Computed values

With r²SCAN+rVV10 with HSE06 band edges, we obtain for N(P) in monoclinic GeP (site 4i at 0.34 0 0.32, in the growth that favours it most) a defect formation energy at the valence band maximum (q = 0) of 1.62 eV and a defect formation energy at the valence band maximum (q = -2) of 4.34 eV.

Calculations on N(S) in GeSeS in No. 14 (in the growth that favours it most) with r²SCAN+rVV10 with HSE06 band edges yield a defect formation energy at the valence band maximum (q = +1) of 2.57 eV, a defect formation energy at the valence band maximum (q = 0) of 2.98 eV and a defect formation energy at the valence band maximum (q = -1) of 3.87 eV.

Calculations on Al on Zn's site in CdZn4Se4S in Imm2 (site 4d at 0 0.4 0.02, in the growth that favours it most) with r²SCAN with HSE06 band edges yield a defect formation energy at the valence band maximum (q = +1) of -1.39 eV and a defect formation energy at the valence band maximum (q = 0) of 0.88 eV.

With r²SCAN with HSE06 band edges, we obtain for Se(S) in FeAsS in No. 14 (in the growth that favours it most) a defect formation energy at the valence band maximum (q = 0) of 0.37 eV.

Calculations on Li on Sr's site in SrAu2O4 in I41/a (in equilibrium with the phases into which the crystal would decompose) with r²SCAN with HSE06 band edges (remark: further charges may be stable) yield a defect formation energy at the valence band maximum (q = 0) of 3.39 eV and a defect formation energy at the valence band maximum (q = -1) of 4.03 eV.

Calculations on Mg(Ba) in Ba2MgB2O6 in No. 166 (in the growth that favours it most) with r²SCAN with HSE06 band edges yield a defect formation energy at the valence band maximum (q = -1) of 6.44 eV and a defect formation energy at the valence band maximum (q = -2) of 11.99 eV.

With r²SCAN with HSE06 band edges, we obtain for Al(i) in Al4BaS7 in No. 31 (in the growth that favours it most) (remark: further charges may be stable) a defect formation energy at the valence band maximum (q = +3) of -3.82 eV, a defect formation energy at the valence band maximum (q = +2) of -2.64 eV and a defect formation energy at the valence band maximum (q = +1) of -0.45 eV.

Calculations on C on O's site in Sr2GeO4 in Pna21 (site 4a at 0.14 0.33 0.61, in the growth that favours it most) with r²SCAN with HSE06 band edges yield a defect formation energy at the valence band maximum (q = +4) of -6.24 eV, a defect formation energy at the valence band maximum (q = +3) of -3.94 eV, a defect formation energy at the valence band maximum (q = +1) of 0.93 eV, a defect formation energy at the valence band maximum (q = -1) of 7.81 eV and a defect formation energy at the valence band maximum (q = -2) of 11.84 eV.

With r²SCAN with HSE06 band edges, we obtain for H(i) in B6As in No. 166 (in the growth that favours it most) a defect formation energy at the valence band maximum (q = +1) of 0.15 eV, a defect formation energy at the valence band maximum (q = 0) of 3.22 eV and a defect formation energy at the valence band maximum (q = -1) of 5.63 eV.

Calculations on F(S) in chalcopyrite AlCuS2 (in the growth that favours it most) with r²SCAN with HSE06 band edges (remark: further charges may be stable) yield a defect formation energy at the valence band maximum (q = +1) of 0.52 eV and a defect formation energy at the valence band maximum (q = -1) of 4.84 eV.

Calculations on N on S's site in MgZn4S5 in P3m1 (site 1a at 0 0 0.13, in the growth that favours it most) with r²SCAN with HSE06 band edges (remark: further charges may be stable) yield a defect formation energy at the valence band maximum (q = +1) of 3.26 eV, a defect formation energy at the valence band maximum (q = 0) of 2.79 eV and a defect formation energy at the valence band maximum (q = -1) of 3.35 eV.

Calculations on Cr(i) in α-GaN (in the growth that favours it most) with r²SCAN with HSE06 band edges (remark: further charges may be stable) yield a defect formation energy at the valence band maximum (q = +3) of 0.40 eV, a defect formation energy at the valence band maximum (q = +2) of 2.02 eV and a defect formation energy at the valence band maximum (q = +1) of 4.40 eV.

Calculations on Sb(Sn) in Sn2BaO3 in No. 15 (in the growth that favours it most) with r²SCAN with HSE06 band edges (remark: further charges may be stable) yield a defect formation energy at the valence band maximum (q = 0) of 0.99 eV.

With r²SCAN with HSE06 band edges, we obtain for O(P) in chalcopyrite-type ZnSiP2 (in the growth that favours it most) a defect formation energy at the valence band maximum (q = +1) of 0.97 eV, a defect formation energy at the valence band maximum (q = 0) of 2.96 eV and a defect formation energy at the valence band maximum (q = -1) of 4.16 eV.

Calculations on S on P's site in KSi2P3 in C2/c (site 8f at 0.17 0.06 0.94, in the growth that favours it most) with r²SCAN with HSE06 band edges (remark: further charges may be stable) yield a defect formation energy at the valence band maximum (q = +1) of -0.74 eV and a defect formation energy at the valence band maximum (q = 0) of 0.90 eV.

Calculations on Zn(i) in BaZn2P2O8 in No. 14 (in the growth that favours it most) with r²SCAN with HSE06 band edges (remark: further charges may be stable) yield a defect formation energy at the valence band maximum (q = +2) of -4.71 eV, a defect formation energy at the valence band maximum (q = +1) of -1.20 eV and a defect formation energy at the valence band maximum (q = 0) of 2.12 eV.

With r²SCAN with HSE06 band edges, we obtain for In on Al's site in InAlP2 in I-42d (in the growth that favours it most) a defect formation energy at the valence band maximum (q = 0) of 0.11 eV.

Calculations on Cu(i) in ZB InP (in the growth that favours it most) with r²SCAN+rVV10 with HSE06 band edges yield a defect formation energy at the valence band maximum (q = +1) of 0.32 eV and a defect formation energy at the valence band maximum (q = 0) of 1.72 eV.

Calculations on N(O) in cubic ZrBaO3 (in the growth that favours it most) with r²SCAN with HSE06 band edges yield a defect formation energy at the valence band maximum (q = +3) of -2.21 eV, a defect formation energy at the valence band maximum (q = 0) of 1.89 eV and a defect formation energy at the valence band maximum (q = -1) of 3.77 eV.

Calculations on V(In) in InTe in No. 160 (site 3a at 0 0 0.1, in the growth that favours it most) with r²SCAN+rVV10 with HSE06 band edges (remark: further charges may be stable) yield a defect formation energy at the valence band maximum (q = 0) of 1.31 eV, a defect formation energy at the valence band maximum (q = -1) of 1.34 eV, a defect formation energy at the valence band maximum (q = -2) of 2.29 eV and a defect formation energy at the valence band maximum (q = -3) of 3.37 eV.

With r²SCAN with HSE06 band edges, we obtain for V(Ge) in Mg6GeO8 in No. 225 (in the growth that favours it most) a defect formation energy at the valence band maximum (q = -3) of 14.74 eV and a defect formation energy at the valence band maximum (q = -4) of 19.27 eV.

Calculations on Mg on Al's site in DyAl3Cl12 in P3112 (site 3b at 0.93 0.07 5/6, in the growth that favours it most) with r²SCAN+rVV10 with HSE06 band edges (remark: further charges may be stable) yield a defect formation energy at the valence band maximum (q = 0) of 1.46 eV and a defect formation energy at the valence band maximum (q = -1) of 3.23 eV.

With r²SCAN with HSE06 band edges, we obtain for V(Rb) in ThRb2F6 in No. 189 (in the growth that favours it most) (remark: further charges may be stable) a defect formation energy at the valence band maximum (q = +1) of 1.79 eV, a defect formation energy at the valence band maximum (q = 0) of 1.07 eV and a defect formation energy at the valence band maximum (q = -1) of 3.48 eV.

With r²SCAN with HSE06 band edges, we obtain for Li on Be's site in BeSeO3·H2O in P212121 (in the growth that favours it most) a defect formation energy at the valence band maximum (q = +1) of 1.52 eV, a defect formation energy at the valence band maximum (q = 0) of 1.52 eV and a defect formation energy at the valence band maximum (q = -1) of 3.38 eV.